Simulation summary

## intermetallic PdCd (Pmma, orthorhombic)
LDA (VWN) results
DOS near EF (about ±0.4 eV): 0.325 states/eV per atom